Computed values

BaVO3 (C2221) by r2SCAN+U => band-gap shift per unit pressure -46.7 meV/GPa, calculated band gap volume deformation potential 5.69 eV, calculated dE_g^dir/d ln V 6.44 eV, d(log moment)/d(log volume) 0.16, bulk modulus under hydrostatic loading 122 GPa
FeNF₂ (C2/m, #12) by r2SCAN+U+rVV10 => band-gap shift per unit pressure -40.6 meV/GPa, calculated band gap volume deformation potential 0.46 eV, calculated dE_g^dir/d ln V 0.29 eV, d(log moment)/d(log volume) 0.00, bulk modulus under hydrostatic loading 11.3 GPa